When WO3 (space group I222) is calculated with r2SCAN+rVV10, the unit cell volume is 414.4 Å³, the number of atoms in the cell is 32 and the volume per atom is 12.95 Å³.
When CdIn4P4Se (space group R3m) is calculated with HSE06, the unit cell volume (hexagonal axes) is 788.6 Å³ and the number of atoms in the cell is 30.
When HfTiSe$_{3}$ (space group P2$_{1}$/m) is calculated with SevenNet-l3i5 (machine-learned potential), the conventional cell volume is 216.9 Å³ and the number of atoms in the cell is 10.
We ran r2SCAN on Y4C2SbAs (space group P-6m2) and found that its unit cell volume is 170.5 Å³ and its number of atoms in the cell is 8.
We ran PBEsol on LiNi2Sn (space group Fm-3m) and found that its unit cell volume is 207.1 Å³ and its number of atoms in the cell is 16.
When Fr$_{2}$RaZn$_{3}$F$_{12}$ (space group R$\bar{3}$m) is calculated with r2SCAN, the cell volume V (hexagonal axes, 54 atoms) is 916.4 Å³ and the volume per atom is 16.97 Å³.
When Eu$_{3}$LuHg$_{2}$Cd$_{2}$ (space group P$\bar{4}$m2) is calculated with MACE-MPA-0 (machine-learned potential), the unit cell volume is 230.0 Å³ and the number of atoms in the cell is 8.
We ran r2SCAN+rVV10 on MoNbSe2Te2 (space group P3m1) and found that its conventional cell volume (Z = 1) is 142.3 Å³ and its volume per atom is 23.71 Å³.
When NASICON-type silver zirconium phosphate is calculated with r2SCAN+rVV10, the unit cell volume (hexagonal axes, Z = 6) is 1543 Å³.
When Pb$_{2}$(C$_{2}$O$_{4}$)Br$_{2}$ (space group C2/m) is calculated with r2SCAN, the unit-cell volume (20 atoms) is 358.6 Å³.
When Pt$_{2}$Ge (space group P6$_{3}$/mmc) is calculated with revPBE, the unit cell volume (6 atoms) is 97.41 Å³.
We ran r2SCAN on CdAu$_{5}$P (space group P4/mmm) and found that its unit cell volume is 127.5 Å³ and its number of formula units Z is 1.
When YAsO3 (space group Pnma) is calculated with r2SCAN, the unit cell volume is 276.6 Å³, the number of formula units Z is 4 and the volume per atom is 13.83 Å³.
We ran r2SCAN on Rb$_{2}$LiAlF$_{6}$ (space group P$\bar{3}$m1) and found that its unit cell volume (10 atoms) is 145.8 Å³.
We ran HSE06 on BaHI (barium hydride iodide) (space group P4/nmm) and found that its volume of the conventional unit cell (6 atoms) is 175.4 Å³.
We ran r2SCAN on anatase (titania) and found that its volume of the unit cell is 137.5 Å³ and its number of atoms in the cell is 12.
When Sr$_{2}$IrPtSi$_{2}$ (space group P$\bar{4}$m2) is calculated with BLYP, the cell volume V (Z = 1) is 150.9 Å³.
We ran r2SCAN on CuMg2AlSe4 (space group I-4) and found that its cell volume is 382.1 Å³, its number of formula units Z is 2 and its volume per atom is 23.88 Å³.
We ran PBEsol on Mg$_{2}$IrB$_{2}$ (space group P4/mbm) and found that its cell volume V (Z = 2) is 117.1 Å³.
We ran MEAM (force field) on Ag (elemental silver) and found that its cell volume is 67.57 Å³ and its number of atoms in the cell is 4.
We ran PBEsol on CdGa$_{4}$P$_{4}$S (space group R3m) and found that its unit cell volume (hexagonal axes) is 626.7 Å³ and its number of atoms in the cell is 30.
When AgHg2GaTe4 (space group Pmn21) is calculated with r2SCAN+rVV10, the cell volume V (Z = 2) is 518.1 Å³ and the volume per atom is 32.38 Å³.
When Fe$_{2}$SeI$_{4}$ (space group C2) is calculated with r2SCAN, the unit cell volume is 538.4 Å³ and the number of formula units Z is 2.
We ran r2SCAN+rVV10 on KC$_{6}$HO$_{4}$Cl$_{2}$·2H$_{2}$O (space group P2$_{1}$/c) and found that its conventional cell volume is 912.0 Å³, its number of formula units Z is 4 and its volume per atom is 11.40 Å³.
We ran r2SCAN on ScGe$_{2}$BiO$_{6}$ (space group Amm2) and found that its conventional cell volume (20 atoms) is 288.2 Å³.
When ordered Cd$_{0.6}$Zn$_{0.4}$S (space group I$\bar{4}$m2) is calculated with PET-OMAD-S (machine-learned potential), the unit cell volume (20 atoms) is 447.9 Å³.
When Ni$_{4}$AuAl$_{5}$ (space group P4/mmm) is calculated with r2SCAN, the cell volume V (10 atoms) is 125.9 Å³.
When Ni3Sn-type Ni$_{3}$In is calculated with r2SCAN, the conventional cell volume is 101.5 Å³ and the number of formula units Z is 2.
When HfSiGe$_{2}$O$_{8}$ (space group C2/m) is calculated with MACE-MPA-0 (machine-learned potential), the unit cell volume is 237.3 Å³ and the number of atoms in the cell is 24.
When MgAg3Zn3 (space group P63/m) is calculated with r2SCAN+D4, the unit cell volume (Z = 2) is 220.7 Å³.
We ran PBEsol on Bi$_{2}$Se$_{3}$ (bismuth(III) selenide) (space group R$\bar{3}$c) and found that its volume of the conventional unit cell (hexagonal axes) is 922.6 Å³ and its number of atoms in the cell is 30.
We ran r2SCAN on Cd$_{3}$Se$_{2}$Te (space group Cmc2$_{1}$) and found that its cell volume V is 742.2 Å³, its number of formula units Z is 4 and its volume per atom is 30.93 Å³.